DFT results

Within r²SCAN, Cr6CN3 (R3) is found to have an electrons per atom (filled shells, Cr 3d) of 4.8, a band centre from the Fermi level (filled shells, Cr 3d) of -2.67 eV, an electrons per atom (filled shells, C 2p) of 3.3, a band centre from the Fermi level (filled shells, C 2p) of -4.79 eV, an electrons per atom (filled shells, N 2p) of 4.1 and a band centre from the Fermi level (filled shells, N 2p) of -6.21 eV.

Within r²SCAN, Rh5Sn (Cmmm, orthorhombic) is found to have a field gradient Vzz (Sn) of 1.58 ×10²¹ V/m² and a field gradient's asymmetry (Sn) of 0.63.

Within PET-OMat-S (machine-learned potential), ordered Ga0.25Al0.75P0.5As0.5 (Amm2, orthorhombic) (under 4 GPa) is found to have a volume of 21.1 Å³/atom.

Sc3RhZn8 (R3m, rhombohedral) was studied in r²SCAN, where its nearest neighbours (Zn–Zn) equals 2.50 Å, its nearest neighbours (Sc–Rh) equals 2.75 Å and its nearest neighbours (Sc–Zn) equals 2.88 Å.